crystal  symmetry  theory  calculated DD-RSH-CAM band gap [eV]
Tl2SnO3  Pnma  DD-RSH-CAM  2.07